Calculated properties

GdTiNbN4 (I2_12_12_1); r²SCAN; computed band gap: 1.4 eV
Cu2GaBSe4 (I-4); r²SCAN; net magnetic moment μ: 0.0 μ_B/atom
Fr2CeI4Br2 (I4/mmm); HSE06; computed band gap: 1.8 eV
TiAl (P-3m1), 2 + 2 superlattice; r²SCAN; volume per atom: 17 A^3/atom
OsSbAs (Pmn2_1); r²SCAN; heat of formation: -0.1 eV per atom
V2WO6 (P-31m); r²SCAN; net magnetic moment μ: 0.4 μ_B/atom
KGeSiH (P3m1); r²SCAN; heat of formation: -0.2 eV per atom
Ca5B2N4(N3)3 (R-3m); PBE; heat of formation: -0.6 eV per atom
TiFeGe (F-43m); r2SCAN, from the Fermi surface; average plasma frequency ωp: 2.16 eV
IrTeCl (R3m); r2SCAN+D4; density: 8.10 g cm⁻³
C15 ZrCo2 (Fd-3m), double counting: fixed, kelvin: 600; PBEsol+DMFT at 600 K with a fixed double counting, paramagnetic; charge gap of the paramagnetic DMFT solution: 0.0 eV; DFT+DMFT mass enhancement factor: 1.4; γ per formula unit (DMFT): 14.5 mJ/(mol K²); largest screened local moment along one axis from paramagnetic DMFT: 0.3 μ_B; max. local √⟨m_z²⟩ (DMFT): 1.50 μ_B
KBa2BiO (Cmcm); r²SCAN; Raman shift of the strongest line above 50 cm⁻¹: 170 cm^-1; dS/dΩ of the strongest Raman line with ω > 50 cm⁻¹: 482.4 10⁻⁹ per cm and steradian; total Raman scattering efficiency above 50 cm⁻¹ (excluding LO modes): 1123.4 10⁻⁹ per cm and steradian; strongest-peak-to-total Raman area ratio A_peak/A_total: 43 %; highest Γ-point phonon frequency without LO–TO splitting: 376 cm^-1